DFT results

Cs$_2$NaGaI$_6$ in Fm$\bar{3}$m
functional: r2SCAN+rVV10
cell volume (Z = 4): 1619 Å³